First-principles data

With r2SCAN meta-GGA, we obtain for La2Ni2SiAs (P-6m2) a V/N of 21 Å3/atom.